monoclinic AlNiCo2Ti2 [P2/m] by SevenNet-l3i5 (machine-learned potential) (remark: doubtful: it relaxed to a cell whose proportions differ from the given one's by over 8%) => volume of the conventional unit cell 76.00 Å³, number of formula units Z 1
LaPu2O6 [Immm] by r2SCAN => cell volume V 243.0 Å³, number of formula units Z 2
Ba2SnS4 [P21/c] by r2SCAN+rVV10 => volume of the unit cell 804.2 Å³, number of formula units Z 4
tetragonal Cr2ThSi2 [I4/mmm] by r2SCAN => unit cell volume (10 atoms) 179.5 Å³